Simulation summary

Q: What does r2SCAN+rVV10 with HSE06 band edges give for Fm-3m MgS(100) on I-42d CuGaS2(110)?
A: The valence band offset ΔEv (positive if lower in CuGaS2) is -1.32 eV and the conduction band offset ΔEc (positive if lower in CuGaS2) is 0.335 eV.

Q: What does r2SCAN with HSE06 band edges give for Si on the Sb site in Ba3 O9 Sb2 Sr1 (space group P-1, triclinic) (most favourable growth environment for this defect, position 2i, (x, y, z) = (0.36, 0.69, 0.16))?
A: The midgap formation energy is 1.74 eV.

Task: estimate the r2SCAN result for Ge5 Pt2 Y5 (space group C2/m, monoclinic).
Answer: NN Pt–Ge separation 2.53 Å, shortest Ge–Ge distance 2.83 Å, NN Y–Ge separation 2.93 Å and NN Y–Pt separation 3.00 Å

Q: What does LDA give for hafnium germanate (space group I4_1/amd, tetragonal)?
A: The mean electronic dielectric constant ε∞ is 4.295, the n_avg (long-wavelength limit, mean over directions) is 2.072 and the birefringence n∥ − n⊥ relative to the optic axis is 0.110.